First-principles data

low-temperature monoclinic BaBiO3 in P21/c, at 300 K; r2SCAN; intragranular κ_lat along the a axis (grain size 100 nm) 1.3 W/(m·K); b-axis κ_ph within one 100 nm crystallite 1.2 W/(m·K); phonon thermal conductivity in the c direction inside one 100 nm grain 1.1 W/(m·K)
TaW3 in Cmcm; EAM (force field); lowest optical phonon frequency at Γ (imaginary shown as negative) 107.9 1/cm